Computed values

r2SCAN meta-GGA run on Sc3Pt4In (space group R-3m) finished: wavelength at the reflectance minimum = 420 nm, R_min at the reflectivity dip = 28 %
r2SCAN meta-GGA run on MnRuSiTa (space group F-43m) finished: wavelength at the reflectance minimum = 420 nm, R_min at the reflectivity dip = 49 %
r2SCAN meta-GGA run on SrCaGaSn (space group Amm2) finished: wavelength at the reflectance minimum = 570 nm, R_min at the reflectivity dip = 43 %
r2SCAN meta-GGA run on CuGa4 (space group Cmmm) finished: wavelength at the reflectance minimum = 720 nm, R_min at the reflectivity dip = 76 %
r2SCAN meta-GGA run on La3PtAu2 (space group Immm) finished: wavelength at the reflectance minimum = 410 nm, R_min at the reflectivity dip = 22 %
r2SCAN meta-GGA run on Sr2CaPd4Sb3 (space group P-4m2) finished: wavelength at the reflectance minimum = 500 nm, R_min at the reflectivity dip = 31 %
r2SCAN meta-GGA run on HfMgSc (space group P4/nmm) finished: wavelength at the reflectance minimum = 430 nm, R_min at the reflectivity dip = 46 %
r2SCAN meta-GGA run on InNiPdZn (space group F-43m) finished: wavelength at the reflectance minimum = 620 nm, R_min at the reflectivity dip = 43 %